First-principles data

## orthorhombic YSc₂AlN₄ (Cmmm)
PET-OMat-S (machine-learned potential) results
unit cell volume: 185.3 Å³
number of formula units Z: 2

## monoclinic Be₂VBO₆ (C2)
DFT (r2SCAN) results
cell volume V: 175.8 Å³
number of formula units Z: 2

## rhombohedral Li₂ZrWO₆ (R3)
vdW-DF-cx results
unit cell volume (hexagonal axes): 326.3 Å³
number of formula units Z: 3

## monoclinic LiBeGaCl₄ (P2₁/m)
r2SCAN+rVV10 results
unit cell volume: 299.5 Å³
number of atoms in the cell: 14